{"formula": "ZnBeS2", "sg": "Pmn21", "case": "holes", "xc": "HSE06+SOC", "maximum power factor divided by relaxation time at 600 K with a Seebeck coefficient magnitude of at least 100 μV/K [×10¹⁰ W/(m K² s)]": 19}
{"formula": "PbMgNiO₄", "sg": "Imma", "xc": "r²SCAN+U", "splitting between the top valence band and the next same-spin band [eV]": 0.35}
{"formula": "Cu₂GaAlSe₄(102) surface", "sg": "I4̄2m", "case": "top layer Cu₂GaAlSe₄, then Cu₂GaAlSe₄, from the bulk band edges", "xc": "HSE06", "surface electron affinity [eV]": 4.30}
{"formula": "LuMn2Sn2", "sg": "I4/mmm", "xc": "r²SCAN", "remark": "not the ground state", "DOS near E_F (about ±0.2 eV) [states/eV per atom]": 0.484, "spin polarisation of the electronic states near the Fermi level [%]": -56.26, "maximum atom-resolved spin moment [Bohr magnetons]": 3.932}
{"formula": "Cs₂GeSe₄", "sg": "C2/m", "xc": "HSE06", "calculated energy gap [eV]": 2.58}
{"formula": "TiPdTe4", "sg": "P-3m1", "case": "neutral Te-on-Pd antisite, 24-atom cell, from the pure elements", "xc": "HSE06", "remark": "doubtful: it includes the strain energy of another functional's geometry", "defect formation enthalpy ΔH_f [eV]": 2.25}
{"formula": "Tb₃WO₆(BO₃)", "sg": "P6₃", "case": "Hᵢ, at the allowed chemical potentials that minimize its formation energy", "xc": "r²SCAN with HSE06 band edges", "ΔE_f(q = +1) with the Fermi energy at the VBM [eV]": -2.23, "ΔE_f(q = 0) with the Fermi energy at the VBM [eV]": 1.41, "ΔE_f(q = -1) with the Fermi energy at the VBM [eV]": 5.76}
{"formula": "Ce₂ONTe", "sg": "I4̄m2", "xc": "r²SCAN", "volume [Å^3/atom]": 20.9}
{"formula": "Hf₂Nb₂In", "sg": "I4/mmm", "xc": "r²SCAN", "bulk modulus [GPa]": 127}
{"formula": "MnCoNiCd", "sg": "F-43m", "xc": "PBEsol", "Debye temperature derived from elastic moduli [K]": 356.0}
{"formula": "CsK₂PuO₅", "sg": "Immm", "xc": "r²SCAN", "electron density-of-states effective mass [m_0]": 14, "effective density of states at the conduction band edge at room temperature [cm⁻³]": 1.3e+21, "separation between the lowest conduction band and the next one of the same spin [eV]": 0.00, "hole mass [m_0]": 4.7, "effective hole mass for density of states calculations [m_0]": 4.6, "valence-band effective DOS at room temperature [cm⁻³]": 2.5e+20}
{"formula": "C₁₂H₁₃BrO₂", "sg": "C2", "xc": "r²SCAN+rVV10", "elastic stiffness constant C11 [GPa]": 17.2, "elastic stiffness constant C12 [GPa]": 10.5, "elastic stiffness constant C13 [GPa]": 10.3, "elastic stiffness constant C22 [GPa]": 14.9, "elastic stiffness constant C23 [GPa]": 8.6, "elastic stiffness constant C33 [GPa]": 25.3}